First-principles data

Within optB86b-vdW, KAgC₂ (P4/mmm) is found to have a lowest ω_opt(Γ) (< 0 if imaginary) of 63.96 1/cm. Within PET-OMat-S (machine-learned potential), RuGe₂ (C2/m) is found to have a lowest ω_opt(Γ) (< 0 if imaginary) of 115.4 1/cm. Within DFT-PBEsol, HgAu₂ZnGa (P3m1) is found to have a lowest ω_opt(Γ) (< 0 if imaginary) of 40.61 1/cm. Ga₄PAs₂Sb (I4̄) (-2% uniaxial strain along [110]) was studied in DFT-PBEsol, where its lowest ω_opt(Γ) (< 0 if imaginary) equals 68.97 1/cm. Within DFT-r2SCAN, scheelite-type SrMoO₄ (+0.75% biaxial strain in the (001) plane) is found to have a lowest ω_opt(Γ) (< 0 if imaginary) of 98.90 1/cm, a mean high-frequency relative permittivity of 3.441, a long-wavelength refractive index n∞ averaged over polarisation directions of 1.855 and a birefringence n∥ − n⊥ relative to the optic axis of 0.000. In the lab, unstrained SrMoO4 (I41/a) shows a refractive index of 1.91 (at 589 nm). FrInSe2 (R-3m) was studied in DFT-r2SCAN, where its lowest ω_opt(Γ) (< 0 if imaginary) equals 42.60 1/cm, its mean high-frequency relative permittivity equals 6.429 and its long-wavelength refractive index n∞ averaged over polarisation directions equals 2.536. Ge₅SSeTe₃ (Cm) (-1% biaxial strain in the (001) plane) was studied in DFT-r2SCAN, where its lowest ω_opt(Γ) (< 0 if imaginary) equals 39.28 1/cm. Bi₄Al₃GaO₁₂ (P1̄) (on the lattice of Y4Al3GaO12) was studied in DFT-r2SCAN, where its lowest ω_opt(Γ) (< 0 if imaginary) equals 65.85 1/cm. Within DFT-PBEsol, Cu2MnSnOSe3 (Cm) is found to have a lowest ω_opt(Γ) (< 0 if imaginary) of 45.37 1/cm. Within DFT-PBEsol, CaSn2S3 (I4/mmm) is found to have a lowest ω_opt(Γ) (< 0 if imaginary) of 52.46 1/cm, a reflectivity at 589 nm of 46.59 %, a refractive index at 589 nm of 4.055, an absorption index k at 589 nm of 2.195, a refractive index at 193 nm of 1.198 and an absorption index k at 193 nm of 1.942. CdHg₂Se₂Te (Imm2) (on the lattice of MgHg2Se2Te) was studied in DFT-PBEsol, where its lowest ω_opt(Γ) (< 0 if imaginary) equals 20.84 1/cm. TiMoN₂ (I4₁/amd) was studied in SevenNet-l3i5 (machine-learned potential), where its lowest ω_opt(Γ) (< 0 if imaginary) equals -215.0 1/cm. Within DFT-PBEsol, ZnHfN₂ (R3̄m) is found to have a lowest ω_opt(Γ) (< 0 if imaginary) of 57.27 1/cm, a mean high-frequency relative permittivity of 9.183, a long-wavelength refractive index n∞ averaged over polarisation directions of 3.030 and a birefringence n∥ − n⊥ relative to the optic axis of -0.322. Within MACE-MPA-0 (machine-learned potential), YRuO3 (Pnma) (+2.4% biaxial strain in the (010) plane, other dimensions held) is found to have a lowest ω_opt(Γ) (< 0 if imaginary) of 50.75 1/cm. Within rev-vdW-DF2, InPS (C2/m) is found to have a lowest ω_opt(Γ) (< 0 if imaginary) of 75.71 1/cm. Within PET-OMat-S (machine-learned potential), LuMoN₃ (Ama2) is found to have a lowest ω_opt(Γ) (< 0 if imaginary) of 68.74 1/cm.